Computed values

Q: What does r2SCAN+rVV10 shifted to the HSE06 gap give for CsErSnI6 [P312]?
A: The refractive index in the long-wavelength limit is 2.06, the ε_inf is 4.24, the refractive index at 589 nm is 2.18, the long-wavelength birefringence is 0.065, the Δn(589 nm) is 0.101 and the reciprocal dispersive power is 11.

Task: estimate the r2SCAN+U shifted to the HSE06 gap result for Ag2 Ni2 O6 Te1 [C2/m].
Answer: refractive index in the long-wavelength limit 2.09, ε_inf 4.38, refractive index at 589 nm 2.17, long-wavelength birefringence 0.027, Δn(589 nm) 0.032 and energy at which direct absorption first reaches 1 per micrometre 2.99 eV

Task: estimate the r2SCAN shifted to the HSE06 gap result for I2 O6 Pb3 Se2 [C2/c].
Answer: refractive index in the long-wavelength limit 2.22, ε_inf 4.94, refractive index at 589 nm 2.33, long-wavelength birefringence 0.198, Δn(589 nm) 0.248 and reciprocal dispersive power 16

Task: estimate the r2SCAN shifted to the HSE06 gap result for MgPdCm2O6 [P2_1/c].
Answer: refractive index in the long-wavelength limit 2.36, ε_inf 5.55, refractive index at 589 nm 2.47, long-wavelength birefringence 0.036, Δn(589 nm) 0.041 and reciprocal dispersive power 14